As4SiS8 (F-43m); r2SCAN; unit cell volume 1156 Å³; number of formula units Z 4
NbVIr2 (P4/mmm); PBEsol; unit cell volume 57.89 Å³; number of atoms in the cell 4
HfTaNbZrO8 (Cmm2); PBE; unit cell volume 300.3 Å³; number of formula units Z 2
intermetallic Rh2AgCu3 (P4/mmm); SOGGA11; unit cell volume 84.52 Å³; number of formula units Z 1; volume per atom 14.09 Å³
wurtzite silicon carbide; PBEsol; unit cell volume (4 atoms) 41.58 Å³; volume per atom 10.40 Å³
TiMo3Se2Te6 (P3m1); r²SCAN+rVV10; unit cell volume (Z = 1) 298.1 Å³
ZrSnSeS2 (Pnma); r²SCAN+rVV10; unit cell volume 501.2 Å³; number of atoms in the cell 20; volume per atom 25.06 Å³
intermetallic Ti2Nb2Ru (R-3m); HISS; unit cell volume (hexagonal axes, Z = 3) 244.4 Å³; volume per atom 16.29 Å³
MnZr3N5 (C2/m); r2SCAN; unit cell volume (Z = 8) 827.3 Å³
CdP4 (P21/c); r2SCAN; unit cell volume (10 atoms) 206.9 Å³
scandium gallium oxide (ScGaO3) (P-3c1); PBE0; unit cell volume 326.4 Å³; number of atoms in the cell 30
Co3CuAl2 (P3m1); MACE-MPA-0 (machine-learned potential); unit cell volume 72.14 Å³; number of atoms in the cell 6
ScCoH3 (Cmcm); r2SCAN; unit cell volume 155.0 Å³; number of formula units Z 4
molybdenum nickel silicide (MoNiSi) (F-43m); r2SCAN; unit cell volume (Z = 4) 173.4 Å³
iron(II) sulfide (R-3m); CHGNet 0.3.0 (machine-learned potential); unit cell volume (hexagonal axes) 80.76 Å³; number of formula units Z 3
Ba3SiO (Pnma); HSE06; unit cell volume (Z = 4) 616.0 Å³
intermetallic HfPt2 (Cmcm); AM05; unit cell volume (Z = 4) 198.6 Å³
intermetallic NiPd7Al8 (Cm); SG4; unit cell volume 471.8 Å³; number of formula units Z 2
calcium copper gallium arsenide (Ca2CuGa2As3) (P-6m2); r²SCAN+rVV10; unit cell volume (Z = 1) 173.2 Å³; volume per atom 21.65 Å³
potassium magnesium rhodium chloride (KMgRhCl6) (P312); BEEF-vdW; unit cell volume 246.6 Å³; number of formula units Z 1; volume per atom 27.40 Å³
ThCCl (C2/m); r²SCAN+D4; unit cell volume (Z = 4) 262.9 Å³
molybdenum palladium aluminum boride (Mo2PdAl2B2) (Cmmm); PBEsol; unit cell volume 165.3 Å³; number of atoms in the cell 14; volume per atom 11.81 Å³
MnZn3Te4 (P-42m); r2SCAN; unit cell volume (8 atoms) 234.7 Å³; volume per atom 29.33 Å³
NaLi2AsBr6 (R-3); PBEsol; unit cell volume (hexagonal axes, Z = 3) 797.2 Å³
intermetallic TaNi2In (Fm-3m); PBEsol; unit cell volume 227.0 Å³; number of atoms in the cell 16; volume per atom 14.18 Å³
MoTi3Nb2N6 (P4/mmm); r2SCAN; unit cell volume (12 atoms) 120.9 Å³; volume per atom 10.08 Å³
RbYSeTe (R3m); MS2; unit cell volume (hexagonal axes) 405.7 Å³; number of atoms in the cell 12; volume per atom 33.81 Å³
Ge3AsP2 (C2/m); r²SCAN+rVV10; unit cell volume 533.8 Å³; number of formula units Z 4
Zr6CO (P-31c); r2SCAN; unit cell volume (16 atoms) 297.4 Å³; volume per atom 18.59 Å³
zeta′-Ag2Ga; PBEsol; unit cell volume 146.3 Å³; number of atoms in the cell 9; volume per atom 16.26 Å³
beryllium zinc sulfide (BeZnS2) (Pmn21); PET-OMat-S+D3(BJ) (machine-learned potential); unit cell volume (8 atoms) 132.0 Å³; volume per atom 16.50 Å³
Sr2CuWO6 (C2/m); SevenNet-l3i5 (machine-learned potential); unit cell volume (20 atoms) 264.7 Å³